SnAs2O7 in P63/m by SevenNet-0+D3(BJ) (machine-learned potential) => mean atomic volume 15.5 Å³/atom
C10H12Cl2N2 in P21/c by r2SCAN+rVV10 => mean atomic volume 9.9 Å³/atom
AcMnO₃ in Pm3̄m by r2SCAN+rVV10 => mean atomic volume 12.3 Å³/atom
NbO(AsO4) in Pnma by r2SCAN meta-GGA => mean atomic volume 15.8 Å³/atom
BaCuSeF in P4/nmm by r2SCAN meta-GGA => mean atomic volume 20.4 Å³/atom
Zr3Ni2Rh2As4 in Pm by r2SCAN meta-GGA => mean atomic volume 16.8 Å³/atom
AgCu2BiSe4 in I-42m by HSE06 hybrid DFT => mean atomic volume 25.1 Å³/atom
TiAlB₄ in P6/mmm, (112̄0)-plane biaxial strain: -3% by GGA-PBEsol => mean atomic volume 8.0 Å³/atom